PBEsol gives CoAg$_{6}$ (R$\bar{3}$m) a unit cell volume (hexagonal axes, 21 atoms) of 331.8 Å³. MACE-MPA-0 (machine-learned potential) gives Ca$_{8}$N$_{2}$Bi$_{2}$TeSe (Amm2) a unit cell volume of 731.8 Å³ and a number of formula units Z of 2. r2SCAN gives Mg$_{2}$Mn$_{3}$O$_{8}$ (C2/m) a unit cell volume of 261.3 Å³ and a number of formula units Z of 2. r2SCAN gives Nb2Ni3Si (P63/mmc) a unit cell volume of 155.2 Å³ and a number of atoms in the cell of 12.